First-principles data

* In0.1875Ga0.8125Sb/In0.0625Al0.5Ga0.4375As0.0625Sb0.9375 on GaSb(001): HSE06 + spin-orbit coupling electron barrier from the first layer into the second 0.465 eV, hole barrier from the first layer into the second 0.294 eV, calculated first layer's gap 0.425 eV, calculated second layer's gap 1.18 eV